Computed values

monoclinic TaWMo2 [C2/m] / AM05 / unit cell volume: 126.3 Å³ / number of atoms in the cell: 8 / volume per atom: 15.79 Å³